MgIn2CdCl6 (R3) by DFT-PBEsol → volume of the unit cell (hexagonal axes) 757.3 Å³, number of atoms in the cell 30
Mo2Co4NbTa (No. 115) by DFT-r2SCAN → unit cell volume (8 atoms) 106.8 Å³, volume per atom 13.35 Å³
GeSnPAs (No. 24) by DFT-PBEsol → unit-cell volume 367.0 Å³, number of formula units Z 4
CoTa (No. 166) by HISS (remark: doubtful: it relaxed to a cell whose proportions differ from the given one's by over 8%) → volume of the conventional unit cell (hexagonal axes) 93.55 Å³, number of formula units Z 3
Ga6AgSr (No. 123) by PET-OMAD-S (machine-learned potential) → unit-cell volume (8 atoms) 159.5 Å³, volume per atom 19.94 Å³
Mg3Fe4Pd6ZnAl6 (Pmmm) by DFT-r2SCAN → unit cell volume (20 atoms) 280.0 Å³, volume per atom 14.00 Å³
CuLaO3 (No. 14) by r2SCAN+U → unit cell volume (Z = 4) 279.0 Å³
Ni7Zr (No. 187) by GAM → unit cell volume 97.96 Å³, number of atoms in the cell 8
AgSbTe (No. 62) by r2SCAN+rVV10 → unit cell volume (Z = 4) 391.2 Å³
KPH2 (Imm2) by PET-MAD-S 1.6 (machine-learned potential) → unit cell volume 161.9 Å³, number of atoms in the cell 8
Sn2Ge (No. 141) by DFT-r2SCAN → volume of the conventional unit cell (Z = 4) 371.5 Å³, volume per atom 30.96 Å³
2H-CuInO2 (P63/mmc) by r2SCAN+rVV10 → cell volume V (8 atoms) 108.3 Å³, volume per atom 13.53 Å³
cubic chromium(III) nitride by MACE-MPA-0 (machine-learned potential) (remark: not the ground state) → conventional cell volume (Z = 4) 69.21 Å³
layered perovskite SRO214 (No. 139) by MACE-MPA-0 (machine-learned potential) → unit cell volume 196.8 Å³, number of formula units Z 2, volume per atom 14.05 Å³
Ni7GeO12 (R3) by r2SCAN+U → cell volume (hexagonal axes) 553.8 Å³, number of formula units Z 3
GaIn3N4 (No. 6) by PET-MAD-S 1.6+D3(BJ) (machine-learned potential) → cell volume 114.5 Å³, number of formula units Z 1